First-principles data

Task: estimate the hybrid DFT (HSE06) result for a C–F defect pair (C_{O}–F_{i}) in monoclinic HfO2 (remark: C_O–F_i(+4) can rearrange into a lower defect; C_O–F_i can rearrange into a lower defect).
Answer: net spin moment (charge +4) 1 μB

Q: What does DFT (r2SCAN) give for Ta2Al5Co (Cmmm) (remark: not the ground state)?
A: The density of states within about 0.4 eV of the Fermi level is 0.500 states/eV per atom, the spin polarisation near the Fermi level is -27.45 %, the highest zone-centre vibration of the computed cell is 385.9 cm⁻¹, the largest spin moment on one atom is 2.061 μB and the energy of mixing from TaAl3 and TaCo3 in the I4/mmm structure is 85.51 meV/atom.

Q: What does DFT (PBEsol) give for ordered Mg2Ta0.5Nb0.5N3 (C2)?
A: The hole mass (harmonic mean over directions) is 0.620 m_e, the shear modulus (Hill average) is 71.88 GPa, the Young's modulus (Hill average) is 186.3 GPa, the highest zone-centre vibration of the computed cell is 791.3 cm⁻¹, the energy of mixing from Mg2TaN3 and Mg2NbN3 in the C2/c structure is 0.126 meV/atom and the Poisson's ratio (Hill average) is 0.296.

Q: What does r2SCAN+U shifted to the HSE06 gap give for Na2UNbO6 (P4mm)?
A: The refractive index at long wavelengths is 2.00, the electronic permittivity is 4.00, the refractive index at 589 nm is 2.05, the birefringence at long wavelengths is 0.004, the birefringence at 589 nm is 0.008 and the Abbe number is 26.

Task: estimate the r2SCAN+rVV10 result for C8H16MnN8O6 (P21/c).
Answer: nearest neighbours (O–H) 0.97 Å, nearest neighbours (C–H) 1.08 Å, nearest neighbours (N–N) 1.31 Å, nearest neighbours (C–N) 1.34 Å, nearest neighbours (C–C) 1.38 Å and nearest neighbours (Mn–O) 2.13 Å

Task: estimate the DFT (r2SCAN) result for SrAgSn (Imm2).
Answer: plasma frequency 2.79 eV, rms Fermi velocity 4.94 ×10⁵ m/s, resistivity times mean free path 36.1 ×10⁻¹⁶ Ω m², lowest plasma frequency 2.44 eV, highest plasma frequency 3.26 eV and resistivity times mean free path along best axis 22.3 ×10⁻¹⁶ Ω m²

Q: What does r2SCAN with HSE06 band edges give for O on N's site in Ag3NSeO3 (R3c) (in equilibrium with the phases into which the crystal would decompose) (remark: further charges may be stable; Its formation energy is below zero at every Fermi level, so either the crystal takes up this defect in bulk, or a competing phase that would limit it isn't listed)?
A: The formation energy with Fermi level at valence band top (charge +1) is -2.08 eV.

Q: What does DFT (r2SCAN) give for SmCrS3 (Pnma)?
A: The field gradient Vzz (Cr) is -2.22 ×10²¹ V/m², the field gradient's asymmetry (Cr) is 0.65, the quadrupole coupling size (Cr) is 8.05 MHz and the highest NQR line (Cr) is 4.29 MHz.

Q: What does DFT (r2SCAN) give for RbGd3F10 (P63mc) (remark: without LO-TO splitting)?
A: The highest zone-center phonon frequency is 524 cm⁻¹.

Task: estimate the DFT (PBEsol) result for Mg3Ga2Al(010) (Ibam) (film thickness 21.3 Å) (remark: doubtful).
Answer: density of states within about 0.2 eV of the Fermi level 0.327 states/eV per atom

Task: estimate the r2SCAN with HSE06 band edges result for Mg vacancy in spinel Y2MgS4 (Fd-3m) (in the growth that favours it most).
Answer: formation energy with Fermi level at valence band top (charge +3) 0.84 eV, formation energy with Fermi level at valence band top (charge +2) 1.14 eV and formation energy with Fermi level at valence band top (charge -2) 4.38 eV

Task: estimate the hybrid DFT (HSE06) result for full-Heusler TiFe2Si.
Answer: volume 11.1 Å³ per atom

Q: What does PBEsol+D3(BJ) give for ordered AlCl0.5Br2.5 (Pm)?
A: The hole mass (harmonic mean over directions) is 2.507 m_e.

Q: What does DFT (r2SCAN) give for HfNiCuAl (P63mc)?
A: The colour CIELAB (L*) is 73, the colour CIELAB (a*) is -1, the colour CIELAB (b*) is -3 and the colour CIELAB (C*) is 3.

Q: What does r2SCAN+rVV10 give for NpHCl6 (P-1)?
A: The electron mass (at 8° from [1−11]) is 10 m_e and the electron mass (at 14° from [111]) is 26 m_e.

Q: What does DFT (r2SCAN) give for Ni2PtGa (P4/mmm)?
A: The mean Bader basin volume (Ni) is 10.9 Å³, the mean Bader basin volume (Pt) is 17.6 Å³ and the mean Bader basin volume (Ga) is 10.6 Å³.